DFT (r2SCAN) gives CeYP2 (space group R-3m) an unscreened free-electron (Drude) plasma energy of 2.01 eV, a ħω of the lowest plasmon of 11.12 eV, a solar-weighted absorptance of an optically thick sample of 65 %, a luminous transmittance of a 10 nm thick film of 39 %, a width of the energy range where the principal components of Re ε differ in sign of 0.00 eV and an average interband ε₂ between 800 and 2500 nm of 4.3. DFT (r2SCAN) gives Sr3Mo2N6 (space group Imm2) a zz component of the Mo electric-field-gradient tensor in its principal axis system of -13.4 ×10²¹ V/m², a η of the EFG at Mo of 0.96, a Mo quadrupolar coupling constant CQ (absolute value) of 7.11 MHz and a frequency of the uppermost Mo NQR line of 1.89 MHz. DFT (r2SCAN) predicts that MnFe3N4 (space group Pmm2) (remark: doubtful: the average over energy may be far from the value at the Fermi level itself, and can even change the other way) has an average DOS within approximately ±0.4 eV of the Fermi level of 0.711 states/eV per atom. r²SCAN+rVV10 gives BaBi3 (space group Pm-3m) a zz component of the Ba electric-field-gradient tensor in its principal axis system of 0.00 ×10²¹ V/m², a zz component of the Bi electric-field-gradient tensor in its principal axis system of 61.0 ×10²¹ V/m², a η of the EFG at Bi of 0.00, a Bi quadrupolar coupling constant CQ (absolute value) of 623 MHz and a frequency of the uppermost Bi NQR line of 104 MHz. DFT (r2SCAN) predicts that CuGeO3 (space group P21/c) has a zz component of the Ge electric-field-gradient tensor in its principal axis system of 3.48 ×10²¹ V/m², a η of the EFG at Ge of 0.26, a Ge quadrupolar coupling constant CQ (absolute value) of 16.5 MHz and a frequency of the uppermost Ge NQR line of 2.73 MHz. DFT (r2SCAN) gives La2Ni3PtSn4 (space group P-4m2) an unscreened free-electron (Drude) plasma energy of 4.36 eV, an unscreened plasma energy (minimum over polarisation directions) of 3.90 eV, a ħω of the lowest plasmon of 13.65 eV, a −ε1/ε2 at 633 nm of 0.17, a solar-weighted absorptance of an optically thick sample of 45 % and a luminous transmittance of a 10 nm thick film of 36 %. r²SCANh predicts that Lu15MgTi7SbO40 (space group P1) has a density ρ of 7.05 g/cm3 and a signed distance to the hull of all other phases (positive above) of 73 meV/atom. DFT (r2SCAN) gives La4Ag3Sn (space group I4/mmm) an avg. Bader charge (La) of 1.30 e, an avg. Bader charge (Ag) of -1.21 e and an avg. Bader charge (Sn) of -1.59 e. a learned potential gives amorphous GaGeSbSe (atomic ratio Ga:Ge:Sb:Se = 5:8:9:78) a density ρ of 4.436 g/cm3 and a number of atoms per unit volume of 32.641 atoms/nm³. r²SCAN+rVV10 predicts that CePu2I6 (space group C2/m) has an enthalpy of formation of -1.42 eV per atom. r²SCAN+U+rVV10 gives AgMnSbCl6 (space group P-31c) a calculated minimum direct band gap of 3.24 eV and a calculated band gap in the presence of spin-orbit coupling of 2.88 eV. DFT (r2SCAN) predicts that In on Ga's site next to Sn on Ga's site in zinc-blende GaAs (space group F-43m) has an Eb for In_{Ga}× + Sn_{Ga}• -> (In_{Ga}–Sn_{Ga})• (positive means attraction) of -0.01 eV. r²SCAN+rVV10 predicts that the Tl5Te2Cl (001) surface (space group I4/mcm) (terminated by a half-occupied layer of Cl over 2 Tl, from the bulk band edges) has a surface EA of 3.85 eV. rMS-RPBEl gives HfCoSi (space group Pnma) ((010) in-plane biaxial strain of -1%) an average DOS within approximately ±0.4 eV of the Fermi level of 0.656 states/eV per atom. r²SCAN+U gives SrCuMgF6 (space group C2/c) an avg. Bader charge (Sr) of 1.76 e, an avg. Bader charge (Cu) of 1.45 e, an avg. Bader charge (Mg) of 1.79 e and an avg. Bader charge (F) of -0.83 e. r²SCAN+U gives NiTa2Te2O10 (space group P-1) a mass-specific isochoric heat capacity at 298 K of 0.340 kJ/(kg K).